compound  symmetry  case  experiment  functional  surface ionization energy [eV]
KOH·4H2O  P21/c  (100) facet, H-terminated, with OH2 beneath, from the bulk band edges  -  HSE06  6.56
ZnBeTe2  I-42d  (110) surface, ending in Te over ZnBe, from the bulk band edges  -  HSE06  5.66
AsSe2  C2/m  (001) facet, Se-terminated, with AsSe beneath, from the bulk band edges  -  HSE06  5.05
ordered LiTe0.5S1.5  P21/c  (100) facet  -  r2SCAN  5.68
SnVO(PO4)  P-1  (001) surface, ending in SnO over O, from the bulk band edges  -  r2SCAN+U  4.86
MgS  F-43m  (110) facet  -  r2SCAN  6.59
BaCa6O(PO4)4  R-3m  (11-20) surface, ending in 2 Ca over 4 O, from the bulk band edges  -  r2SCAN  4.30
Mg7NiO8  P4/mmm  (100) surface, ending in Mg4O4 over Mg3NiO4, from the bulk band edges  -  r2SCAN+U  5.06
SrCaGe  F-43m  (110) facet, slab thickness = 13.0 Å  -  TASK  2.81
K2Na2VMo3O12  Cc  (010) surface  -  r2SCAN  2.53
Ba2Re6S11  R-3c  (10-14) facet, S-terminated, with S, Re and S beneath, from the bulk band edges  -  HSE06  4.81
diamond cubic Si  Fd-3m  (111) surface, ending in Si over Si, from the bulk band edges  surface ionisation energy 5.1 eV (single crystal, (111) face, photoelectric threshold)  HSE06  5.23